Calculated properties

## InGaSe2 (space group P-3m1, #164)
rev-vdW-DF2 results
conventional cell volume: 219.6 Å³
number of atoms in the cell: 8

## ZrAuGa (space group C2/m, #12)
r2SCAN results
cell volume (Z = 4): 219.4 Å³
volume per atom: 18.29 Å³

## GeSn6C (space group Amm2, #38)
r2SCAN results
volume of the conventional unit cell: 453.4 Å³
number of atoms in the cell: 16

## KIF4 (space group I4/mcm, #140)
r2SCAN+rVV10 results
cell volume (Z = 4): 441.4 Å³

## In6PAs4Sb (space group P3m1, #156)
GFN1-xTB (tight binding) results
unit cell volume: 345.3 Å³
number of atoms in the cell: 12

## TaPbP (space group P4/nmm, #129)
WC results
volume of the unit cell (Z = 2): 119.5 Å³

## Au2ZnGa3 (space group P42/mcm, #132)
r2SCAN results
unit-cell volume: 224.2 Å³
number of atoms in the cell: 12
volume per atom: 18.69 Å³

## VPdAu6 (space group C2/m, #12)
PBEsol results
unit-cell volume (Z = 2): 260.6 Å³